Simulation summary

[MPB, on r2SCAN with the gap of HSE06] GaGeO3 in P-31m: minimum pitch between two waveguides at 532 nm = 1063 nm